Computed values

crystal & space group & method & result \\
\hline
C9H14GdN3O10 & P-1 & r²SCAN+rVV10 & μ_0M_s 0.24 T \\
tetragonal CrPt4Cu3 & I4/mmm & r²SCAN & μ_0M_s 0.34 T; spin polarization P at the Fermi energy 17 % \\
Na4EuSi2Po6 & C2 & r²SCAN+rVV10 & μ_0M_s 0.19 T \\
tetragonal NiPd2Pt2 & I4/mmm & r²SCAN & μ_0M_s 0.37 T; spin polarization P at the Fermi energy -45 % \\
orthorhombic TiV6Al & Amm2 & r²SCAN & μ_0M_s 0.080 T; spin polarization P at the Fermi energy 33 % \\
tetragonal Fr3FeCl5 & I4/mcm & r²SCAN+U+rVV10 & μ_0M_s 0.15 T \\
hexagonal Zr2VFe3 & P63/mmc & r²SCAN & μ_0M_s 0.48 T; spin polarization P at the Fermi energy 25 % \\
RbCeSe4 & P4/nbm & r²SCAN+rVV10 & μ_0M_s 0.066 T \\